crystal & space group & theory & result \\
\hline
CrB-type PrNi & - & vdW-DF3-opt2 & unit cell volume (8 atoms) 173.9 Å³ \\
BaGe$_{2}$O$_{3}$ & Imma & PBEsol & unit cell volume 438.1 Å³; number of formula units Z 4 \\
Li$_{2}$VSe$_{2}$ (lithium vanadium selenide) & Fmm2 & PBEsol & unit cell volume (40 atoms) 807.1 Å³; volume per atom 20.18 Å³ \\
Ga$_{2}$B (gallium boride) & P1 & r²SCAN & unit cell volume 1139 Å³; number of atoms in the cell 72 \\
Ga3PAs2 & I-4m2 & PBE & unit cell volume (12 atoms) 272.7 Å³ \\
Cs-Na-Hg compound CsNa$_{6}$Hg$_{4}$ & P4/mmm & r²SCAN & unit cell volume 412.0 Å³; number of formula units Z 1 \\
TiSi$_{3}$O$_{8}$ & P3 & SevenNet-0+D3(BJ) (machine-learned potential) & unit cell volume 209.2 Å³; number of atoms in the cell 12 \\
B$_{2}$AsP & Cmmm & r²SCAN+rVV10 & unit cell volume 212.5 Å³; number of atoms in the cell 16 \\